First-principles data

[r2SCAN] Pd7Sn2Y in I4/mmm: distance to the convex hull = 68 meV atom⁻¹, cohesive energy per atom = 4.54 eV/atom, total DOS at the Fermi energy = 0.33 per eV per atom, γ_bare = 7.8 mJ/(mol K²), theoretical density = 9.67 g cm⁻³, formation energy E_f calculated with spin–orbit coupling (SOC) = -0.596 eV/atom
[PBEsol+DMFT] AsCoPd in P4/nmm, at the lattice parameters of CoCuAs: electronic specific heat coefficient C_el/T = 2.157 mJ/(mol K²)
[r2SCAN] LaPd4Y3 in Pm: distance to the convex hull = 9 meV atom⁻¹, cohesive energy per atom = 4.98 eV/atom, total DOS at the Fermi energy = 0.66 per eV per atom, γ_bare = 12.40 mJ/(mol K²), theoretical density = 7.49 g cm⁻³
[r2SCAN] Au5Sn with Pd on 10 of 20 Au sites and In on 2 of 4 Sn sites: volume change relative to the constituent elements = -6.55 %, formation energy (E_form) = -0.288 eV/atom, energy above the convex hull of competing phases = 0.036 eV/atom
[PBEsol+DMFT] ZrRh2Cu in Fm-3m, on the lattice of NbRh2Cu: electronic specific heat coefficient C_el/T = 9.268 mJ/(mol K²)
[PBEsol+DMFT] MoNb3Ta2W6 in Immm, at a pressure of 4.5 GPa: electronic specific heat coefficient C_el/T = 13.91 mJ/(mol K²)
[r²SCAN+rVV10] a-B0.896C0.104:H (33 at.% H, ρ = 1.481 g/cm³) (remark: a learned potential made the glass; the alloy has partly unmixed): phonon entropy S_ph (T = 300 K) = 0.885 k_B per atom, ZPVE = 173 meV atom⁻¹
[r2SCAN] K4P2O6·4H2O in Cc: constant-volume heat capacity at 50 K = 94 J/(mol K), constant-volume heat capacity at 100 K = 194 J/(mol K), constant-volume heat capacity at 200 K = 293 J/(mol K), constant-volume heat capacity at 298 K = 353 J/(mol K), constant-volume heat capacity at 600 K = 454 J/(mol K), constant-volume heat capacity at 1000 K = 509 J/(mol K)
[r2SCAN] Mn2CoPtN in P4/mmm: distance to the convex hull = 65 meV atom⁻¹, cohesive energy per atom = 4.81 eV/atom, total DOS at the Fermi energy = 0.37 per eV per atom, γ_bare = 4.35 mJ/(mol K²), theoretical density = 10.46 g cm⁻³, formation energy E_f calculated with spin–orbit coupling (SOC) = -0.462 eV/atom
[PBEsol+DMFT] MgHfNi4 in F-43m, -3.6% biaxial strain in the (001) plane: electronic specific heat coefficient C_el/T = 10.524 mJ/(mol K²)
[PET-OMAD-S (machine-learned potential)] AlVO4 (aluminium orthovanadate) in Cmcm: mean linear expansion coefficient α at room temperature = 5.768 ppm/°C, mean Gruneisen parameter ⟨γ⟩ (300 K) = 0.690, isobaric heat capacity C_p at room temperature = 103.26 J/(mol K), entropy S at T = 298.15 K = 84.48 J/(mol K)
[PBEsol+DMFT] IrRu3Zr2 in R-3m, (0001) plane strained biaxially by +0.75%: electronic specific heat coefficient C_el/T = 23.670 mJ/(mol K²)
[r²SCAN+rVV10] VMoTe4 in Cm: distance to the convex hull = 93 meV atom⁻¹, cohesive energy per atom = 3.83 eV/atom, total DOS at the Fermi energy = 0.31 per eV per atom, γ_bare = 4.44 mJ/(mol K²), theoretical density = 7.30 g cm⁻³, formation energy E_f calculated with spin–orbit coupling (SOC) = -0.329 eV/atom
[r²SCAN+U] Ba3Nb2VO9 in P-3m1: constant-volume heat capacity at 50 K = 54 J/(mol K), constant-volume heat capacity at 100 K = 138 J/(mol K), constant-volume heat capacity at 200 K = 250 J/(mol K), constant-volume heat capacity at 298 K = 303 J/(mol K), constant-volume heat capacity at 600 K = 352 J/(mol K), constant-volume heat capacity at 1000 K = 366 J/(mol K)
[r2SCAN] B2CeRu in Pnma: distance to the convex hull = 0.0 meV atom⁻¹, cohesive energy per atom = 6.28 eV/atom, total DOS at the Fermi energy = 0.21 per eV per atom, γ_bare = 2.00 mJ/(mol K²), theoretical density = 8.52 g cm⁻³
[r2SCAN] CuHf5Pb3 in P63/mcm: distance to the convex hull = 0.0 meV atom⁻¹, cohesive energy per atom = 5.08 eV/atom, total DOS at the Fermi energy = 0.68 per eV per atom, γ_bare = 14.49 mJ/(mol K²), theoretical density = 13.77 g cm⁻³, formation energy E_f calculated with spin–orbit coupling (SOC) = -0.190 eV/atom